DFT results

## Fe2O3 (Pna21)
r2SCAN+U results
effective density of valence states at 300 K: 1.9e+20 per cm³
distance to the next valence band of its spin: 0.00 eV
distance to the valence top of the other spin: 0.07 eV

## Ba₂ClCo₂F₇ (P2₁/m)
r2SCAN+U results
effective density of valence states at 300 K: 7.9e+20 per cm³
distance to the next valence band of its spin: 0.00 eV
distance to the valence top of the other spin: 0.07 eV